First-principles data

## PSF3 (Pmn21, orthorhombic), at p = 6 GPa
rev-vdW-DF2 results
volume per atom: 14.2 Å³ per atom